Crystal	Space group	Method	Energy above hull (E$_{hull}$) [meV per atom]	E$_{coh}$ [eV per atom]	Density [g/cm³]
C10H8CdClN3O2	P-1	r²SCAN+rVV10	212	5.00	2.13